DFT results

[r2SCAN] cubic sodium antimonide: D_calc = 3.05 g cm⁻³, decomposition energy (negative if stable) = 23 meV/atom, energy of cohesion = 2.00 eV/atom [lab value: Na3Sb (hexagonal, P63/mmc): density = 2.68 g/cm³ (calculated from X-ray cell)]